Calculated properties

compound & space group & method & Sommerfeld coefficient γ [mJ/(mol K²)] \\
\hline
Ti$_4$PtAg intermetallic & No. 123 & PBEsol+DMFT & 9.726 \\